compound	space group	theory	unit cell volume [Å³]	number of atoms in the cell
LiCaCoF6	P-31c	r2SCAN	209.2	18